We ran DFT-PBEsol on Hg2SeTe (P4/mmm) and found that its unit cell volume is 100.5 Å³ and its number of atoms in the cell is 4.

When Ra4AcSbPo4 (I4/m) is calculated with r2SCAN+rVV10, the unit cell volume is 944.0 Å³ and the number of formula units Z is 2.

When PdB (P63/mmc) is calculated with DFT-r2SCAN, the unit cell volume (4 atoms) is 43.00 Å³ and the volume per atom is 10.75 Å³.

When α-Sn (Fd-3m) is calculated with DFT-PBE, the unit cell volume (8 atoms) is 294.5 Å³.